First-principles data

When tetragonal Ag2Sb3Se2Te3 (space group I4/mmm, tetragonal) is calculated with r2SCAN+rVV10, the Fermi-level density of states g(E_F) in the presence of SOC is 0.31 per eV per atom.
We ran r2SCAN+rVV10 on C6H6Cl2KNO3S (space group P21/c) and found that its per-atom electron population of the occupied Cl(3p) states is 5.0 and its mean energy of the filled chlorine 3p states measured from the valence band edge is -3.06 eV.